DFT results

## C28H32Br2CuN8O2 (P-1)
r2SCAN+rVV10 results
magnetization: 0.016 T

## Ba4FePu3O12 (P-1)
r2SCAN+U results
magnetization: 0.29 T

## K2VBr6 (C2/m)
r2SCAN+U+rVV10 results
magnetization: 0.044 T

## triclinic C26H26Cl4P2W (P-1)
r2SCAN+rVV10 results
magnetization: 0.036 T

## CsWBr6 (R3m)
r2SCAN+U+rVV10 results
magnetization: 0.040 T

## rhombohedral RuRhSr2O6 (R-3)
r²SCAN results
magnetization: 0.29 T

## tetragonal Ru2NiYB (P4/mmm)
r²SCAN results
magnetization: 0.081 T
spin polarization at the Fermi level: 47 %

## tetragonal PtFe5 (P4/mmm)
r²SCAN results
magnetization: 2.27 T
spin polarization at the Fermi level: -52 %

## orthorhombic RhFe5Ti6 (Cmmm)
r²SCAN results
magnetization: 0.088 T
spin polarization at the Fermi level: 49 %

## trigonal Mn8Ta3Hf (P3m1)
r²SCAN results
magnetization: 0.35 T
spin polarization at the Fermi level: 22 %

## hexagonal W9LaO28 (P6mm)
r2SCAN+U results
magnetization: 0.022 T
spin polarization at the Fermi level: 78 %

## rhombohedral Fe4Co4CaSr7O24 (R3m)
r2SCAN+U results
magnetization: 0.73 T
spin polarization at the Fermi level: 73 %

## Ca6PdGe2 (P-62m)
r²SCAN results
magnetization: 0.010 T
spin polarization at the Fermi level: 0.0 %

## tetragonal Bi2RhSr (P4/nmm)
r2SCAN+rVV10 results
magnetization: 0.042 T
spin polarization at the Fermi level: 9 %

## orthorhombic Al2AgY6 (Immm)
r²SCAN results
magnetization: 0.038 T
spin polarization at the Fermi level: 8 %

## Rb2LiPuBr6 (P21/c)
r2SCAN+rVV10 results
magnetization: 0.18 T

## cubic Ti2CuTe4 (Fd-3m)
r2SCAN+rVV10 results
magnetization: 0.068 T
spin polarization at the Fermi level: 84 %

## monoclinic MgAl2P3O12 (Cc)
r²SCAN results
magnetization: 0.031 T
spin polarization at the Fermi level: -95 %

## tetragonal CuMn2Zr3 (P4/mmm)
r²SCAN results
magnetization: 0.50 T
spin polarization at the Fermi level: -15 %

## orthorhombic AlZnNi14 (Amm2)
r²SCAN results
magnetization: 0.57 T
spin polarization at the Fermi level: -67 %

## Ba7BiTe5 (Cmcm)
r2SCAN+rVV10 results
magnetization: 0.019 T
spin polarization at the Fermi level: 36 %

## tetragonal Pu3RbCs4O12 (I4/mmm)
r²SCAN results
magnetization: 0.097 T

## monoclinic PuK3Br7 (Cm)
r2SCAN+rVV10 results
magnetization: 0.12 T

## trigonal ULi2F6 (P-31m)
r2SCAN+U results
magnetization: 0.21 T

## tetragonal GaAgFe (P4/nmm)
r²SCAN results
magnetization: 0.64 T
spin polarization at the Fermi level: 7 %

## monoclinic CrTeSe (P21/m)
r2SCAN+rVV10 results
magnetization: 0.42 T
spin polarization at the Fermi level: 32 %

## trigonal CeBaNaCl6 (P-31c)
r2SCAN+U results
magnetization: 0.040 T

## tetragonal ZnCu2Fe (P4mm)
r²SCAN results
magnetization: 0.65 T
spin polarization at the Fermi level: -22 %

## trigonal MnBiRbF6 (P312)
r2SCAN+U results
magnetization: 0.33 T

## NiCr3S6 (R-3)
r²SCAN results
magnetization: 0.44 T
spin polarization at the Fermi level: 38 %

## trigonal Ce2ONSe (P3m1)
r²SCAN results
magnetization: 0.12 T
spin polarization at the Fermi level: 100 %

## monoclinic Au2Rb6O (P21/c)
r²SCAN results
magnetization: 0.011 T
spin polarization at the Fermi level: -12 %